Formula  Symmetry  Functional  Remark  Result
Yb2NiOs3  R-3m  r2SCAN meta-GGA  -  energy above hull 0.0 meV/atom; cohesive energy 5.76 eV/atom; states at Fermi level 1.19 per eV per atom; unenhanced Sommerfeld coefficient 16.80 mJ/(mol K²); density 16.06 g/cm³; formation energy with spin-orbit coupling -0.301 eV/atom
MnPd5Cu6  Immm, No. 71  r2SCAN meta-GGA  -  energy above hull 44 meV/atom; cohesive energy 4.09 eV/atom; states at Fermi level 0.29 per eV per atom; unenhanced Sommerfeld coefficient 8.3 mJ/(mol K²); density 10.1 g/cm³
Sr5PdPt  P21/m  r2SCAN meta-GGA  -  energy above hull 53 meV/atom; cohesive energy 3.15 eV/atom; states at Fermi level 0.52 per eV per atom; unenhanced Sommerfeld coefficient 8.54 mJ/(mol K²); density 4.59 g/cm³; formation energy with spin-orbit coupling -0.451 eV/atom
Y3Mn2Ga9  Immm  r2SCAN meta-GGA  -  energy above hull 23 meV/atom; cohesive energy 3.72 eV/atom; states at Fermi level 0.29 per eV per atom; unenhanced Sommerfeld coefficient 9.5 mJ/(mol K²); density 6.60 g/cm³
YSnBi  Cmcm, No. 63  r2SCAN+rVV10  -  energy above hull 62 meV/atom; cohesive energy 4.15 eV/atom; states at Fermi level 0.33 per eV per atom; unenhanced Sommerfeld coefficient 2.34 mJ/(mol K²); density 8.29 g/cm³; formation energy with spin-orbit coupling -0.687 eV/atom
Sc3RuSi3  C2/m, No. 12  r2SCAN meta-GGA  -  energy above hull 9 meV/atom; cohesive energy 5.54 eV/atom; states at Fermi level 0.42 per eV per atom; unenhanced Sommerfeld coefficient 6.93 mJ/(mol K²); density 4.36 g/cm³
Sc3Ir4P4  Immm, No. 71  r2SCAN meta-GGA  -  energy above hull 75 meV/atom; cohesive energy 6.04 eV/atom; states at Fermi level 0.32 per eV per atom; unenhanced Sommerfeld coefficient 8.4 mJ/(mol K²); density 10.27 g/cm³; formation energy with spin-orbit coupling -1.100 eV/atom
NiZn2Si2  C2/m, No. 12  r2SCAN meta-GGA  -  energy above hull 115 meV/atom; cohesive energy 3.49 eV/atom; states at Fermi level 0.23 per eV per atom; unenhanced Sommerfeld coefficient 2.65 mJ/(mol K²); density 5.84 g/cm³
La2RhAu  Amm2  r2SCAN meta-GGA  -  energy above hull 15 meV/atom; cohesive energy 5.02 eV/atom; states at Fermi level 0.60 per eV per atom; unenhanced Sommerfeld coefficient 5.64 mJ/(mol K²); density 9.32 g/cm³; formation energy with spin-orbit coupling -0.853 eV/atom
RhAgZn6  Pmm2  r2SCAN meta-GGA  -  energy above hull 39 meV/atom; cohesive energy 2.33 eV/atom; states at Fermi level 0.27 per eV per atom; unenhanced Sommerfeld coefficient 5.12 mJ/(mol K²); density 8.88 g/cm³
Sr8MgPt2  C2/m, No. 12  r2SCAN meta-GGA  -  energy above hull 87 meV/atom; cohesive energy 2.85 eV/atom; states at Fermi level 0.87 per eV per atom; unenhanced Sommerfeld coefficient 22.4 mJ/(mol K²); density 4.31 g/cm³; formation energy with spin-orbit coupling -0.337 eV/atom
Rh5Ga2Ge  Pbam, No. 55  r2SCAN meta-GGA  -  energy above hull 0.0 meV/atom; cohesive energy 5.16 eV/atom; states at Fermi level 0.45 per eV per atom; unenhanced Sommerfeld coefficient 8.40 mJ/(mol K²); density 10.95 g/cm³
Li7TcO6  R3, No. 146  r2SCAN meta-GGA  -  energy above hull 46 meV/atom; cohesive energy 4.41 eV/atom; states at Fermi level 0.07 per eV per atom; unenhanced Sommerfeld coefficient 2.5 mJ/(mol K²); density 3.22 g/cm³
Sc6MnAs2  P-62m  r2SCAN meta-GGA  -  energy above hull 0.0 meV/atom; cohesive energy 4.46 eV/atom; states at Fermi level 0.42 per eV per atom; unenhanced Sommerfeld coefficient 8.82 mJ/(mol K²); density 4.27 g/cm³
Sc8Ni2Rh  C2/m  r2SCAN meta-GGA  -  energy above hull 0.0 meV/atom; cohesive energy 4.66 eV/atom; states at Fermi level 0.82 per eV per atom; unenhanced Sommerfeld coefficient 21.3 mJ/(mol K²); density 4.44 g/cm³
MgRhSb  F-43m, No. 216  r2SCAN meta-GGA  -  energy above hull 31 meV/atom; cohesive energy 3.81 eV/atom; states at Fermi level 0.56 per eV per atom; unenhanced Sommerfeld coefficient 3.93 mJ/(mol K²); density 6.93 g/cm³; formation energy with spin-orbit coupling -0.570 eV/atom
PrRe4Si2  Cmmm  r2SCAN meta-GGA  4f levels left out  energy above hull 10 meV/atom; states at Fermi level 0.61 per eV per atom; unenhanced Sommerfeld coefficient 10.15 mJ/(mol K²); density 12.97 g/cm³; formation energy with spin-orbit coupling -0.446 eV/atom
Sr2Au3Sn6  P-62m  r2SCAN meta-GGA  -  energy above hull 77 meV/atom; cohesive energy 3.45 eV/atom; states at Fermi level 0.35 per eV per atom; unenhanced Sommerfeld coefficient 9.1 mJ/(mol K²); density 8.25 g/cm³; formation energy with spin-orbit coupling -0.420 eV/atom
Ba6PSe2I3  C2/m, No. 12  r2SCAN+rVV10  -  energy above hull 0.0 meV/atom; cohesive energy 4.15 eV/atom; states at Fermi level 0.40 per eV per atom; unenhanced Sommerfeld coefficient 11.3 mJ/(mol K²); density 4.96 g/cm³; formation energy with spin-orbit coupling -1.924 eV/atom
Ba2NiPt3Sb4  P-4m2  r2SCAN meta-GGA  -  energy above hull 22 meV/atom; cohesive energy 4.40 eV/atom; states at Fermi level 0.57 per eV per atom; unenhanced Sommerfeld coefficient 13.5 mJ/(mol K²); density 9.77 g/cm³; formation energy with spin-orbit coupling -0.787 eV/atom
Sc2Mo4Al3C3  Cmcm, No. 63  r2SCAN meta-GGA  -  energy above hull 0.0 meV/atom; cohesive energy 5.81 eV/atom; states at Fermi level 0.56 per eV per atom; unenhanced Sommerfeld coefficient 15.8 mJ/(mol K²); density 5.77 g/cm³
Ca3Zn9Al2  Immm  r2SCAN meta-GGA  -  energy above hull 18 meV/atom; cohesive energy 2.19 eV/atom; states at Fermi level 0.38 per eV per atom; unenhanced Sommerfeld coefficient 12.5 mJ/(mol K²); density 4.95 g/cm³
ZrCrSi  P4/nmm, No. 129  r2SCAN meta-GGA  -  energy above hull 0.0 meV/atom; cohesive energy 5.27 eV/atom; states at Fermi level 0.38 per eV per atom; unenhanced Sommerfeld coefficient 2.67 mJ/(mol K²); density 5.72 g/cm³
Ca6PdAg2  Immm, No. 71  r2SCAN meta-GGA  -  energy above hull 87 meV/atom; cohesive energy 2.74 eV/atom; states at Fermi level 0.62 per eV per atom; unenhanced Sommerfeld coefficient 13.23 mJ/(mol K²); density 3.46 g/cm³
Sr2Y3Te6  C2/m, No. 12  r2SCAN+rVV10  -  energy above hull 13 meV/atom; cohesive energy 4.70 eV/atom; states at Fermi level 0.29 per eV per atom; unenhanced Sommerfeld coefficient 7.6 mJ/(mol K²); density 5.26 g/cm³; formation energy with spin-orbit coupling -1.790 eV/atom
Ca3Pd2Ge2  Pbcm, No. 57  r2SCAN meta-GGA  -  energy above hull 0.0 meV/atom; cohesive energy 4.01 eV/atom; states at Fermi level 0.33 per eV per atom; unenhanced Sommerfeld coefficient 5.39 mJ/(mol K²); density 5.14 g/cm³
Y2Ni6SiB  R-3m, No. 166  r2SCAN meta-GGA  -  energy above hull 55 meV/atom; cohesive energy 5.21 eV/atom; states at Fermi level 0.70 per eV per atom; unenhanced Sommerfeld coefficient 16.6 mJ/(mol K²); density 6.85 g/cm³
ScGa2  P6/mmm, No. 191  r2SCAN meta-GGA  -  energy above hull 12 meV/atom; cohesive energy 3.85 eV/atom; states at Fermi level 0.37 per eV per atom; unenhanced Sommerfeld coefficient 2.58 mJ/(mol K²); density 5.84 g/cm³
AuBrCl  P2_1/c, No. 14  r2SCAN+rVV10  -  energy above hull 38 meV/atom; cohesive energy 2.45 eV/atom; states at Fermi level 0.27 per eV per atom; unenhanced Sommerfeld coefficient 1.92 mJ/(mol K²); density 6.81 g/cm³; formation energy with spin-orbit coupling -0.244 eV/atom
CaRh2PdC  P4/mmm, No. 123  r2SCAN meta-GGA  -  energy above hull 50 meV/atom; cohesive energy 5.24 eV/atom; states at Fermi level 0.18 per eV per atom; unenhanced Sommerfeld coefficient 2.10 mJ/(mol K²); density 8.36 g/cm³
EuAuP  P6_3/mmc, No. 194  r2SCAN meta-GGA  -  energy above hull 0.0 meV/atom; cohesive energy 4.06 eV/atom; states at Fermi level 0.23 per eV per atom; unenhanced Sommerfeld coefficient 1.62 mJ/(mol K²); density 9.54 g/cm³; formation energy with spin-orbit coupling -1.086 eV/atom
Mg2NiRh  P4/mmm, No. 123  r2SCAN meta-GGA  -  energy above hull 41 meV/atom; cohesive energy 3.68 eV/atom; states at Fermi level 0.38 per eV per atom; unenhanced Sommerfeld coefficient 3.56 mJ/(mol K²); density 6.13 g/cm³